According to r²SCAN, Sr4CaMn2O6S2 (space group P-4m2) has a Vzz(Ca) of -3.36 ×10²¹ V/m², an asymmetry parameter of the electric field gradient at Ca of 0.00, a Ca NQCC (absolute value) of 3.31 MHz, a highest-frequency Ca NQR line of 0.710 MHz, a Vzz(Mn) of -3.28 ×10²¹ V/m² and an asymmetry parameter of the electric field gradient at Mn of 0.02.
According to r²SCAN, Sr4RhO6 (space group R-3c) has a Vzz(Rh) of -16.4 ×10²¹ V/m², an asymmetry parameter of the electric field gradient at Rh of 0.36, a Vzz(O) of 9.83 ×10²¹ V/m², an asymmetry parameter of the electric field gradient at O of 0.16, an O NQCC (absolute value) of 6.08 MHz and a highest-frequency O NQR line of 1.82 MHz.
At the r2SCAN+rVV10 level, Y6MoSb2 (space group P-62m) shows a Vzz(Mo) of 7.38 ×10²¹ V/m², an asymmetry parameter of the electric field gradient at Mo of 0.00, a Mo NQCC (absolute value) of 3.93 MHz, a highest-frequency Mo NQR line of 1.18 MHz, a Vzz(Sb) of -0.50 ×10²¹ V/m² and an asymmetry parameter of the electric field gradient at Sb of 0.00.
According to r²SCAN, Na6Cl5F (space group C2/m) has a Vzz(F) of 0.027 ×10²¹ V/m² and an asymmetry parameter of the electric field gradient at F of 1.
At the r²SCAN level, Fe3Co4Pt (space group P4/mmm) shows a Vzz(Co) of 1.19 ×10²¹ V/m², an asymmetry parameter of the electric field gradient at Co of 0.69, a Co NQCC (absolute value) of 12.1 MHz and a highest-frequency Co NQR line of 2.46 MHz.
At the r²SCAN level, W12SiB6 (space group Im-3) shows a Vzz(W) of 9.79 ×10²¹ V/m², an asymmetry parameter of the electric field gradient at W of 0.64, a Vzz(Si) of 0.00 ×10²¹ V/m², a Vzz(B) of 0.66 ×10²¹ V/m², an asymmetry parameter of the electric field gradient at B of 0.10 and a B NQCC (absolute value) of 0.648 MHz.
According to r²SCAN, ZrPtCuSi2 (space group I-4m2) has a Vzz(Zr) of 1.07 ×10²¹ V/m², an asymmetry parameter of the electric field gradient at Zr of 0.00, a Zr NQCC (absolute value) of 4.54 MHz, a highest-frequency Zr NQR line of 1.36 MHz, a Vzz(Cu) of 1.73 ×10²¹ V/m² and an asymmetry parameter of the electric field gradient at Cu of 0.00.
At the r2SCAN+U+rVV10 level, CaFe2I8 (space group C2/m) shows a Vzz(Ca) of -0.57 ×10²¹ V/m², an asymmetry parameter of the electric field gradient at Ca of 0.79, a Ca NQCC (absolute value) of 0.562 MHz, a highest-frequency Ca NQR line of 0.112 MHz, a Vzz(Fe) of -3.28 ×10²¹ V/m² and an asymmetry parameter of the electric field gradient at Fe of 0.34.
According to r²SCAN, VCrNi6 (space group Amm2) has a Vzz(V) of -1.05 ×10²¹ V/m², an asymmetry parameter of the electric field gradient at V of 0.41, a V NQCC (absolute value) of 1.33 MHz, a highest-frequency V NQR line of 0.279 MHz, a Vzz(Cr) of -0.50 ×10²¹ V/m² and an asymmetry parameter of the electric field gradient at Cr of 0.91.
According to r²SCAN, SnSiF6 (space group Fm-3m) has a Vzz(Sn) of 0.00 ×10²¹ V/m², a Vzz(Si) of 0.00 ×10²¹ V/m², a Vzz(F) of 14.3 ×10²¹ V/m² and an asymmetry parameter of the electric field gradient at F of 0.00.
At the r²SCAN level, Sc11Pd4Ga9 (space group Cmmm) shows a Vzz(Pd) of 12.1 ×10²¹ V/m², an asymmetry parameter of the electric field gradient at Pd of 0.62, a Pd NQCC (absolute value) of 193 MHz and a highest-frequency Pd NQR line of 54.3 MHz.
According to r²SCAN, MgAlBO4 (space group Pnma) has a Vzz(Mg) of 1.09 ×10²¹ V/m², an asymmetry parameter of the electric field gradient at Mg of 0.40, a Mg NQCC (absolute value) of 5.26 MHz, a highest-frequency Mg NQR line of 1.53 MHz, a Vzz(Al) of 2.19 ×10²¹ V/m² and an asymmetry parameter of the electric field gradient at Al of 0.70.
At the r²SCAN level, TiFeC (space group P-62m) shows a Vzz(Ti) of 0.68 ×10²¹ V/m², an asymmetry parameter of the electric field gradient at Ti of 0.86, a Ti NQCC (absolute value) of 4.08 MHz, a highest-frequency Ti NQR line of 0.804 MHz, a Vzz(Fe) of -1.41 ×10²¹ V/m² and an asymmetry parameter of the electric field gradient at Fe of 0.53.
At the r²SCAN level, YAu2Si (space group Cmcm) shows a Vzz(Y) of -1.81 ×10²¹ V/m², an asymmetry parameter of the electric field gradient at Y of 0.88, a Vzz(Si) of 2.60 ×10²¹ V/m² and an asymmetry parameter of the electric field gradient at Si of 0.89.
At the r²SCAN level, Fe3CoPt6 (space group P21/m) shows a Vzz(Co) of -1.16 ×10²¹ V/m², a Co NQCC (absolute value) of 11.8 MHz and a highest-frequency Co NQR line of 2.53 MHz.
According to r²SCAN, DyAgSe2 (space group P212121) has a Vzz(Ag) of 6.46 ×10²¹ V/m² and an asymmetry parameter of the electric field gradient at Ag of 0.15.